Computed values

Calculations on hcp Zn [P63/mmc] with r²SCAN yield a C66 of 75.4 GPa. Experiment gives it a C66 of 67 GPa (hcp, single crystal, from (c11-c12)/2).